{"formula": "MgBe3GeB3P3O18", "sg": "#188", "xc": "HSE06", "magnetic moment [μB/formula unit]": 0.00}